formula, theory, work of separation [J/m²], shortest distance across [Å], interface dipole [eV]
Pbcm PbO(100) on R-3m KLaTe2(0001), r²SCAN+rVV10, 0.19, 3.47, 0.55
anti-Ruddlesden-Popper Ca4P2O(110) with a rhombohedral KNdS2(10-14) overlayer, r²SCAN+rVV10, 0.487, 2.70, 0.555